Crystal  Space group  System  Theory  Remark  Result
triclinic C20H12N2O8  P-1  -  r2SCAN+rVV10  -  mean electron effective mass 6.70 m_e
orthorhombic Mn3Pt4Cu  Pmmm  -  r²SCAN  -  states at the Fermi level per eV per atom of its element (Mn 3d) 0.11; states at the Fermi level per eV per atom of its element (Pt 5d) 0.20; states at the Fermi level per eV per atom of its element (Cu 3d) 0.12
monoclinic Cu8Ga2Si  C2/m  -  r²SCAN  -  plasma frequency 7.44 eV; rms Fermi velocity 9.95 ×10⁵ m/s; resistivity times mean free path 9.18 ×10⁻¹⁶ Ω m²; lowest plasma frequency 7.13 eV; highest plasma frequency 7.67 eV; resistivity times mean free path along best axis 8.92 ×10⁻¹⁶ Ω m²
orthorhombic SrVNO2  Ima2  -  mBEEF  -  theoretical smallest direct gap 1.719 eV
rhombohedral MgAl2Se4  R-3m  p-type carriers  HSE06+SOC  -  highest power factor over relaxation time (with a coefficient of at least 100 microvolt per K, 300 K) 3.2 ×10¹⁰ W/(m K² s)
MoSi2(001) on a BaMg2As2(0001) substrate, coincidence cell 2  -  -  r2SCAN+rVV10  this method failed a lab check: work of separation  work of separation 1.15 J/m²
tetragonal BaPbZn2F8  I-4  -  r2SCAN shifted to the HSE06 gap+SOC  -  refractive index at long wavelengths 1.59; electronic permittivity 2.52; refractive index at 589 nm 1.60; birefringence at long wavelengths 0.000; birefringence at 589 nm 0.000; Abbe number 49
tetragonal Li2CaGeO4  I-42m  -  r²SCAN  -  strongest infrared line 499 cm-1; strongest infrared line's intensity 1216 km/mol; total infrared intensity 4342 km/mol; highest polar longitudinal frequency 819 cm-1